Simulation summary

* half-Heusler NiTmSb, CB electrons: HSE06 S at carrier concentration 1e+18 cm⁻³ and T = 900 K 42 uV/K, S at carrier concentration 1e+19 cm⁻³ and T = 900 K -83 uV/K, S at carrier concentration 1e+20 cm⁻³ and T = 900 K -287 uV/K, S at carrier concentration 1e+21 cm⁻³ and T = 900 K -124 uV/K
* Y<sub>3</sub>O<sub>3</sub>S in R-3, no. 148, at T = 600 K: r2SCAN κ<sub>L</sub> along a in a single 100 nm grain 4.8 W m⁻¹ K⁻¹, lattice thermal conductivity κ<sub>L</sub> of an individual 100 nm crystallite along the b axis 4.8 W m⁻¹ K⁻¹, single-grain lattice thermal conductivity κ<sub>l</sub> (c axis, 100 nm grain) 2.6 W m⁻¹ K⁻¹
* cesium-I: optB88-vdW (remark: from a calculation that gave no moduli) stiffness matrix element C44 1.5 GPa, stiffness matrix element C66 1.5 GPa [experiment: C44 1.5 GPa (bcc, 298 K)]
* Co<sub>7</sub>B<sub>3</sub> in P6<sub>3</sub>mc, no. 186: r2SCAN DOS at the Fermi level 0.50 per eV per atom
* NpCa<sub>2</sub>Na<sub>3</sub>Se<sub>6</sub> in C2/m, no. 12: r²SCAN+rVV10 Np-site μ<sub>spin</sub> magnitude (incl. SOC) 2.41 Bohr magnetons
* a-SiO<sub>2</sub>-La<sub>2</sub>O<sub>3</sub>-CaO (molar ratio 71.6:13.6:14.8): r²SCAN+rVV10 (remark: a learned potential made the glass) ρ 3.534 g/cm^3, E-modulus 69.967 GPa, average cation coordination number 5.032, bond length averaged over all bonds 2.045 angstrom, energy of formation ΔE<sub>f</sub> -3.230 eV per atom
* In<sub>2</sub>Ba<sub>3</sub>O<sub>6</sub> in I4/mmm, no. 139: a learned potential, Reuss's bound at 300 K, on a structure that the potential relaxed and DFT didn't K<sub>R</sub> (300 K, MLIP) 101.2 GPa
* chromium triiodide (CrI<sub>3</sub>) in R-3, no. 148: r²SCAN+U+rVV10 electric field gradient V<sub>zz</sub> at Cr 0.191 ×10²¹ V/m², asymmetry parameter of the electric field gradient at Cr 0.00, magnitude of C<sub>Q</sub>(Cr) 0.693 MHz, max. NQR freq. (Cr) 0.346 MHz, electric field gradient V<sub>zz</sub> at I -42.1 ×10²¹ V/m², asymmetry parameter of the electric field gradient at I 0.26